Simulation summary

Compound & Space group & Case & Theory & Result \\
\hline
Rb$_{2}$In$_{5}$As & P4/nmm, tetragonal & - & r²SCAN & theoretical band gap 0.00 eV \\
germanium carbide (GeC) & - & 2D sheet, two layers, parallel, C over Ge & HSE06 & theoretical band gap 2.45 eV \\
Hg in a 400 nm thick Ga$_{21}$In$_{15}$N$_{36}$ layer doped to 1 × 10¹⁷ cm⁻³ & - & - & VASP (HSE06 on PBE+U geometries) & open-circuit voltage 1.50 V \\
Pr$_{2}$ScIrO$_{6}$ & P2$_{1}$/c, monoclinic & - & r²SCAN & static permittivity 18.8 \\